Computed values

AuZnAl in F-43m; r2SCAN meta-GGA; average interband contribution to Im(ε) in the 800–2500 nm range 25
C₄H₆AgN₃ in Pna2₁; r2SCAN + spin-orbit coupling; valence-band spin splitting 0.00 meV; spin splitting of the conduction band 0.00 meV
C₇H₇ClCoN₂O₄ in C2/c; r2SCAN+rVV10 shifted to the HSE06 gap; refractive index at 589 nm nearly normal to the bc plane 1.56; RI at 589 nm (along b) 1.65; RI at 589 nm (3° from the c axis) 1.78
EuAcMg2 in P4/mmm; r2SCAN meta-GGA; E_f -0.10 eV per atom
Cr3N in P6322, -1.5% biaxial strain in the (0001) plane; r2SCAN meta-GGA; volume 9.8 Å³ per atom
1T-niobium(IV) telluride in P-3m1; r2SCAN+rVV10; average Nb Bader charge 1.22 e; average Te Bader charge -0.61 e
Er₃Ag₃Ga₈ in Immm; r2SCAN meta-GGA; plasma energy ħω_p 3.05 eV; square root of the mean-square Fermi velocity 5.99 ×10⁵ m/s; figure of merit ρ_0λ 33.8 ×10⁻¹⁶ Ω m²; smallest principal plasma frequency 2.38 eV; largest principal plasma frequency 3.44 eV; figure of merit ρλ along the optimal transport axis 28.5 ×10⁻¹⁶ Ω m²
ordered Si₀.₅Ge₀.₅O₂ in Cc, (001)-plane biaxial strain: -0.8%; r2SCAN meta-GGA; lattice parameter a 4.952 Å; b lattice parameter 8.795 Å; lattice parameter c 8.431 Å; D_calc 2.979 g cm⁻³; minimum first-shell distance around Si 1.617 Å; longest Si bond length in the first coordination shell 1.623 Å
a-Si₀.₅₁Y₀.₂₅La₀.₁₈Zr₀.₀₆O₁.₇₈; r2SCAN+rVV10 (remark: a learned potential made the glass; this method failed its lab check; its conductivities tend to be low); thermal conductivity (Allen-Feldman, 300 K) 0.687 W/m-K; thermal diffusivity κ/(ρc) at 300 K 0.332 mm²/s
La₃Co₄Ge₄ in C2/m; r2SCAN meta-GGA; E_f -0.51 eV per atom
MgRh₂Al₂ in P4/mbm; r2SCAN meta-GGA; real part of the dielectric constant at a wavelength of 633 nm -7.3; ε_2 at 633 nm 13
Y₂PtTe in R3m; DFT (PBEsol) (remark: doubtful); electrical resistivity at 300 K 92.4 μΩ-cm
bixbyite diindium trioxide, N(O)–Mg(In); HSE06 hybrid DFT (remark: the host may rearrange around Mg_In–N_O(+4); the host may rearrange around Mg_In(+1); N_O(+5) may not be converged); pair binding energy (isolated defects minus complex) for Fermi level at the host's own trapped hole's level 2.10 eV
ordered GaSb₀.₂₅P₀.₇₅ in P-43m; DFT-LDA; E_f -0.28 eV per atom
ordered Hg₀.₅Cd₀.₅Te in Cm; HSE06 hybrid DFT; computed energy gap 0.73 eV
Cs₂Hg₅ in C2/m; r2SCAN meta-GGA; N(E_F) including spin-orbit coupling 0.43 per eV per atom
MnFeSi₄ in Cmce, double counting: fixed, bands: r2scan, kelvin: 600; r2SCAN+DMFT at 600 K with a fixed double counting (remark: sensitive to the assumed scattering); paramagnetic-state power factor at 600 K from dynamical mean-field theory 11.4 μW/(cm K²)
CsSbClF₃ in I-42m; r2SCAN meta-GGA; 5p-projected electron count per Cs site in the occupied bands 6.0; occupied Cs 5p band centre relative to the VBM -6.45 eV; 5s-projected electron count per Sb site in the occupied bands 1.7; occupied Sb 5s band centre relative to the VBM -6.05 eV; 5p-projected electron count per Sb site in the occupied bands 1.2; occupied Sb 5p band centre relative to the VBM -4.14 eV
MnHfSe3 in Ama2; r2SCAN meta-GGA; Curie-Weiss temperature θ_CW -308 K
Ta₄Pt in Fmmm; PET-OMAD-S (machine-learned potential); volume 17.1 Å³ per atom
SrMg₂P₂ in P-3m1; r2SCAN meta-GGA; E_f -1.16 eV per atom
F-43m ZnS(110) on R-3m KNdS2(0001), fit 4; r2SCAN+rVV10 with HSE06 band edges (remark: 4f levels left out); valence band offset ΔE_v (positive if lower in KNdS₂) -3.22 eV; conduction band offset ΔE_c (positive if lower in KNdS₂) -2.89 eV
HfNi₂Ga deposited on Si (001); r2SCAN with HSE06 band edges (remark: this method failed its lab check); n-type Schottky barrier height 0.43 eV; p-type Schottky barrier height 0.68 eV
(XeF2)(N2O4) in P-1; r2SCAN+rVV10; K/G 1.63; longitudinal speed of sound 2.85 km/s; transverse sound velocity 1.65 km/s; v_m 1.84 km/s; Debye temperature θ_D 221 K; glass limit of κ_lat 0.56 W/m-K
ZrTi₇Co₅ in Imm2; r2SCAN meta-GGA; magnetic moment 0.00 μB/atom
La₈MgCo₄ in C2/m; r2SCAN meta-GGA; resistivity–mean free path product along the worst axis 43.6 ×10⁻¹⁶ Ω m²
Y₂PtAl₆Si₄ in R-3m; r2SCAN meta-GGA; real part of the dielectric constant at a wavelength of 633 nm 7.9; ε_2 at 633 nm 25
AgCuHgSnSe₄ (103) surface in I-4; r2SCAN meta-GGA; surface energy σ 0.35 J/m2
SrAs in P-62m, Hᵢ center, in the growth environment that most promotes this defect; r2SCAN+rVV10 with HSE06 band edges (remark: further charges may be stable); defect formation energy at mid-gap 0.62 eV
AgCu in R-3m; BEEF-vdW; average DOS within approximately ±0.4 eV of the Fermi level 0.293 states/eV per atom
MgHfO3 in R-3; r2SCAN meta-GGA (remark: without LO-TO splitting); highest optical phonon frequency at Γ 675 1/cm
Mg4ZnSe5 in R3m, Li on Mg's site, site 3a at 0 0 0.2; r2SCAN+rVV10 with HSE06 band edges (remark: further charges may be stable); ZPL energy for electron capture by the 0 charge state 2.25 eV; reorganization energy for electron capture by the q = 0 defect 0.63 eV; average phonon energy ⟨ħω⟩ for electron trapping at a defect of charge 0 31 meV; lower bound on the electron–phonon coupling strength (Huang–Rhys S) for electron capture at defect charge 0 20.2; classical electron capture barrier for charge state 0 1.05 eV; luminescence band maximum for radiative capture of an electron by the defect with charge 0 1.62 eV